Calculated properties

Formula  Space group  Method  Remark  Result
Rb₂Te₂  P6̄2m  DFT (r2SCAN)  signs depend on the cell's orientation  second-order nonlinear coefficient d11 0.12 pm/V
Ca₄SmO(BO₃)₃  Cm  DFT (r2SCAN)  signs depend on the cell's orientation  second-order nonlinear coefficient d12 1.82 pm/V; second-order nonlinear coefficient d32 1.23 pm/V; second-order nonlinear coefficient d13 -1.11 pm/V; second-order nonlinear coefficient d33 -0.80 pm/V; second-order nonlinear coefficient d31 -0.45 pm/V; second-order nonlinear coefficient d11 -0.43 pm/V
LaHfO₂N  I2₁2₁2₁  DFT (r2SCAN)  signs depend on the cell's orientation  second-order nonlinear coefficient d14 -7.23 pm/V
Ba₃SrCa₂W₂O₁₂  P1  DFT (r2SCAN)  signs depend on the cell's orientation  second-order nonlinear coefficient d33 -0.63 pm/V; second-order nonlinear coefficient d16 -0.37 pm/V; second-order nonlinear coefficient d32 0.27 pm/V; second-order nonlinear coefficient d22 0.24 pm/V; second-order nonlinear coefficient d31 0.18 pm/V; second-order nonlinear coefficient d12 0.18 pm/V